DFT results

La5Sb2Te (P4/mmm, no. 123)
functional: DFT-r2SCAN
shear modulus μ: 28 GPa
Young's modulus: 72 GPa

NiIrZn2 (Fm-3m, no. 225)
functional: DFT-r2SCAN
shear modulus μ: 68.8 GPa
Young's modulus: 185 GPa
Poisson's ratio σ: 0.35
crystallographic density Dx: 12.5 g cm⁻³
K: 200 GPa
universal elastic anisotropy (AU): 2.2

Ba7Sb4O (C2/m, no. 12)
functional: r2SCAN+rVV10
shear modulus μ: 12.1 GPa
Young's modulus: 31.4 GPa
Poisson's ratio σ: 0.29
crystallographic density Dx: 4.83 g cm⁻³
K: 24.7 GPa
universal elastic anisotropy (AU): 0.81

Cu2InGaS4 (I-4, no. 82)
functional: DFT-r2SCAN
shear modulus μ: 32 GPa
Young's modulus: 85 GPa

Te2Br (Pnma, no. 62)
functional: r2SCAN+rVV10
shear modulus μ: 11.9 GPa
Young's modulus: 30.3 GPa
Poisson's ratio σ: 0.27
crystallographic density Dx: 5.56 g cm⁻³
K: 19.9 GPa
universal elastic anisotropy (AU): 1.8
lab value: density 5.8 g/cm³ (single crystal, X-ray density, X-ray diffraction)

Lu3TaO7 (P-1, no. 2)
functional: DFT-r2SCAN
shear modulus μ: 89.3 GPa
Young's modulus: 229 GPa
Poisson's ratio σ: 0.28
crystallographic density Dx: 9.72 g cm⁻³
K: 170 GPa
universal elastic anisotropy (AU): 0.36

Ge3Te2Se (P3m1)
functional: r2SCAN+rVV10
shear modulus μ: 27.5 GPa
Young's modulus: 66.9 GPa
Poisson's ratio σ: 0.22
crystallographic density Dx: 5.96 g cm⁻³
K: 35.6 GPa
universal elastic anisotropy (AU): 2.9

CuSnBi (F-43m, no. 216)
functional: DFT-r2SCAN
shear modulus μ: 9.1 GPa
Young's modulus: 26.2 GPa
Poisson's ratio σ: 0.43
crystallographic density Dx: 8.91 g cm⁻³
K: 67.0 GPa
universal elastic anisotropy (AU): 13

Ti4CAs2P (P-3m1, no. 164)
functional: DFT-r2SCAN
shear modulus μ: 101 GPa
Young's modulus: 251 GPa
Poisson's ratio σ: 0.23
crystallographic density Dx: 5.42 g cm⁻³
K: 157 GPa
universal elastic anisotropy (AU): 0.58

Ag16Zn8Sn7MoTe8S24 (Cm, no. 8)
functional: r2SCAN+rVV10
shear modulus μ: 16 GPa
Young's modulus: 44 GPa

Sc4Zr3O12 (P-1, no. 2)
functional: DFT-r2SCAN
shear modulus μ: 79 GPa
Young's modulus: 209 GPa

LaIrIn2Te (P4/mmm, no. 123)
functional: r2SCAN+rVV10
shear modulus μ: 35.2 GPa
Young's modulus: 91.3 GPa
Poisson's ratio σ: 0.30
crystallographic density Dx: 7.97 g cm⁻³
K: 74.6 GPa
universal elastic anisotropy (AU): 2.1

BaTiGe2O7 (C2)
functional: DFT-r2SCAN
shear modulus μ: 54.1 GPa
Young's modulus: 138 GPa
Poisson's ratio σ: 0.28
crystallographic density Dx: 4.99 g cm⁻³
K: 98.3 GPa
universal elastic anisotropy (AU): 1.3

Fe4Co5 (I4/mmm)
functional: DFT-r2SCAN
shear modulus μ: 111 GPa
Young's modulus: 281 GPa

MgGa4Se7 (Imm2, no. 44)
functional: DFT-r2SCAN
shear modulus μ: 19 GPa
Young's modulus: 48 GPa

MgZr2Pt (P4mm, no. 99)
functional: DFT-r2SCAN
shear modulus μ: 47.6 GPa
Young's modulus: 123 GPa
Poisson's ratio σ: 0.29
crystallographic density Dx: 8.27 g cm⁻³
K: 95.3 GPa
universal elastic anisotropy (AU): 0.94